At the r2SCAN, harmonic level, Y4ZnS2 (space group Cmcm) shows an upper-to-lower edge frequency ratio of the lowest phonon band gap (r2SCAN, 1 if no gap) of 1.56, a r2SCAN ZPE of 31.3 meV/atom and a r2SCAN vibrational entropy at 298 K of 239.4 J/(mol K).